First-principles data

Crystal & Symmetry & System & Theory & Resistivity times mean free path, ρλ (along c) [10⁻¹⁶ Ω m²] \\
\hline
Au-In-Sn compound Au$_2$InSn$_3$ & P-4m2 & - & r2SCAN & 13.23 \\
Sc-Rh-Ni compound Sc$_3$RhNi$_2$ & P4/mmm & - & r2SCAN & 8.520 \\
Zr-V-Sn compound ZrVSn & P4/nmm & using the ZrTiSn cell parameters & PBEsol & 37.51 \\
Zr-Ag compound Zr$_2$Ag$_3$ & I4/mmm & - & r2SCAN & 23.75 \\
yttrium nickel phosphide (YNi$_2$P$_2$) & P-3m1 & - & r2SCAN & 12.84 \\
dititanium carbide (Ti$_2$C) & P-3m1 & - & r2SCAN & 24.52 \\
Mg-Pd-Sn compound Mg$_2$Pd$_3$Sn & P-3m1 & - & r2SCAN & 10.45 \\
Y-Au-Al compound YAu$_2$Al$_2$ & I4/mmm & - & PBEsol & 12.68 \\
Au-In-Ga compound AuInGa$_2$ & P4/mmm & - & r2SCAN & 8.866 \\
Ta-Nb-Mo compound Ta$_2$NbMo$_3$ & R-3m & using the Hf$_2$NbMo$_3$ cell parameters & PBEsol & 13.59 \\
calcium lanthanum aluminum silicide (CaLaAl$_2$Si$_2$) & P-3m1 & - & r2SCAN & 30.75 \\